## Cd3 Se1 Te2 (space group Immm, #71)
DFT-PBEsol results
unit cell volume: 305.9 Å³
number of atoms in the cell: 12

## In3 Pd2 (space group P-3m1, #164)
HSE03 results
volume of the unit cell: 100.4 Å³
number of atoms in the cell: 5
volume per atom: 20.08 Å³

## O4 Se2 Sr1 V2 (space group P-1, #2)
DFT (r2SCAN) results
cell volume (18 atoms): 314.5 Å³

## As3 Na1 O12 Ti2 (space group R-3, #148)
DFT (r2SCAN) results
cell volume (hexagonal axes, 108 atoms): 1512 Å³

## dolomite calcium magnesium carbonate (space group R-3, #148)
DFT (r2SCAN) results
cell volume (hexagonal axes, Z = 3): 319.2 Å³

## potassium peroxide (space group P63/mmc, #194)
DFT (LDA) results
unit cell volume (8 atoms): 128.9 Å³

## Ba2NiCoO6 (space group C2/m)
r²SCAN+U results
cell volume V (Z = 2): 265.8 Å³

## B1 Ga2 In1 P4 (space group Amm2, #38)
DFT (r2SCAN) results
volume of the unit cell (16 atoms): 309.2 Å³

## diamond (carbon)
SCC-DFTB (tight binding) results
cell volume V (8 atoms): 45.03 Å³

## Ba2 Bi1 O6 Ta1 (space group C2/m, #12)
DFT (r2SCAN) results
volume of the conventional unit cell: 316.0 Å³
number of formula units Z: 2

## hexagonal delafossite copper scandium oxide
DFT-PBEsol results
unit cell volume: 100.3 Å³
number of atoms in the cell: 8

## copper disulfide (space group R-3m, #166)
rev-vdW-DF2 results
unit cell volume (hexagonal axes, 9 atoms): 145.1 Å³

## NaNbN2 (space group R-3m)
DFT-PBEsol results
cell volume V (hexagonal axes): 141.2 Å³
number of atoms in the cell: 12
volume per atom: 11.77 Å³

## Mg2 Te5 Zn3 (space group Imm2, #44)
DFT-PBEsol results
volume of the conventional unit cell: 598.5 Å³
number of formula units Z: 2

## As1 Nb1 Rh1 (space group Pnma, #62)
DFT-PBEsol results
volume of the unit cell (Z = 4): 181.3 Å³

## Al1 Ta4 W5 (space group P4/mmm, #123)
MACE-MPA-0 (machine-learned potential) results
cell volume (Z = 1): 166.7 Å³
volume per atom: 16.67 Å³